Simulation summary

With r2SCAN+rVV10, averaged at 300 K, we obtain for LuAgMgCl6 in P312 a mean hole mass of 2.70 mₑ.
With r2SCAN, we obtain for GdIr3B2 in P6/mmm a size of the spin polarisation at Fermi level of 14 %.